DFT (PBE) run on potassium red bronze (KMo3O9) finished: unit cell volume (Z = 4) = 771.7 Å³, volume per atom = 14.84 Å³
HSE06 hybrid DFT run on Mg2Ge2SbAs3 [#5] finished: unit cell volume (16 atoms) = 418.4 Å³, volume per atom = 26.15 Å³
r2SCAN meta-GGA run on VNiPt [#59] finished: unit cell volume (6 atoms) = 77.40 Å³, volume per atom = 12.90 Å³
r2SCAN meta-GGA run on Na2PdSe2 [Cmc21] finished: unit cell volume (20 atoms) = 449.7 Å³, volume per atom = 22.48 Å³
PET-OMAD-S (machine-learned potential) run on GaB3N3As [R3m] finished: unit cell volume (hexagonal axes) = 217.4 Å³, number of formula units Z = 3
EAM (force field) run on Zr2Ta5 [#139] finished: unit cell volume (14 atoms) = 269.3 Å³, volume per atom = 19.24 Å³
AM05 run on NbMoN2 [#156] finished: unit cell volume = 122.5 Å³, number of formula units Z = 3
DFT-LDA run on rock-salt ZrN [Fm-3m] finished: unit cell volume = 91.84 Å³, number of formula units Z = 4
HSE06+D3 run on claudetite (As2O3) [P21/c] finished: unit cell volume (Z = 4) = 305.2 Å³
r²SCAN+rVV10 run on skutterudite YOs4P12 finished: unit cell volume = 524.3 Å³, number of formula units Z = 2
r2SCAN meta-GGA run on Mg3In2Si3O12 [#230] finished: unit cell volume = 1704 Å³, number of atoms in the cell = 160
MACE-MPA-0 (machine-learned potential) run on TiAuNiAl [F-43m] finished: unit cell volume = 236.6 Å³, number of atoms in the cell = 16, volume per atom = 14.79 Å³
r²SCAN+rVV10 run on CaZnO2 [#160] finished: unit cell volume (hexagonal axes) = 174.2 Å³, number of atoms in the cell = 12
r2SCAN meta-GGA run on Ir2InGa [P4/mmm] finished: unit cell volume = 61.21 Å³, number of atoms in the cell = 4, volume per atom = 15.30 Å³
DFT (PBEsol) run on K2TeBrF6 [#225] finished: unit cell volume = 937.1 Å³, number of formula units Z = 4
r²SCAN+D4 run on Ga2AlN2P [#44] finished: unit cell volume = 163.2 Å³, number of atoms in the cell = 12